Simulation summary

DFT (PBEsol) run on GdTe2 (gadolinium ditelluride) in P4/nmm, No. 129 finished: volume of the conventional unit cell = 170.3 Å³, number of formula units Z = 2